Crystal; Case; Method; Energy of mixing from Ga2TeSe and Ga2TeS as such sheets [meV/atom]
Ga6Te3Se2S; freestanding sheet; LDA; -0.365